DFT results

Mo8Si15As (space group P4mm)
functional: a learned potential, harmonic, on a structure that the potential relaxed and DFT didn't
ratio of the lowest phonon gap's upper edge to its lower (1 if there is no gap) by a learned potential: 1
zero-point energy by a learned potential: 52.4 meV per atom
vibrational entropy at 298 K by a learned potential: 490 J/(mol K)

ZrPdAs2 (space group P4/nmm)
functional: r2SCAN meta-GGA
energy above hull: 61 meV/atom
cohesive energy: 4.68 eV/atom
states at Fermi level: 0.58 per eV per atom
unenhanced Sommerfeld coefficient: 5.52 mJ/(mol K²)
density: 8.18 g/cm³

ScZrRu2 (space group Fm-3m)
functional: PBEsol+DMFT
electronic heat capacity coefficient γ: 4.016 mJ/(mol K²)

bulk Pd8Sb3
functional: r2SCAN meta-GGA
volume change on forming from the elements: -14.08 %
heat of formation: -488.7 kJ/mol
energy above competing phases: -7.7 kJ/mol
Young's modulus: 98.000 GPa
bulk modulus: 145.7 GPa
shear modulus: 35.3 GPa

Ag2Pd14Te9 (space group I4/m)
functional: r2SCAN meta-GGA
energy above hull: 40 meV/atom
cohesive energy: 3.67 eV/atom
states at Fermi level: 0.37 per eV per atom
unenhanced Sommerfeld coefficient: 21.8 mJ/(mol K²)
density: 9.71 g/cm³
formation energy with spin-orbit coupling: -0.313 eV/atom
experiment: density 9.993 g/cm³ (lukkulaisvaaraite, calculated from X-ray cell)

amorphous Si0.61B0.28Al0.11O1.805
functional: r²SCAN+rVV10
remark: a learned potential made the glass; the cells have voids
vibrational entropy at 300 K: 1.67 k_B per atom
zero-point energy: 110 meV/atom

LaTa2NbN6 (space group Cm)
functional: PET-MAD, harmonic, at constant volume, on a structure that the potential relaxed and DFT didn't
harmonic heat capacity at 298 K by a learned potential: 190 J/(mol K)

Bi2InS4Cl (space group C2/m)
functional: r²SCAN+rVV10
isochoric heat capacity (50 K): 68.0 J/(mol K)
isochoric heat capacity (100 K): 126.4 J/(mol K)
isochoric heat capacity (200 K): 173.6 J/(mol K)
isochoric heat capacity (298 K): 186.4 J/(mol K)
isochoric heat capacity (600 K): 196.0 J/(mol K)
isochoric heat capacity (1000 K): 198.4 J/(mol K)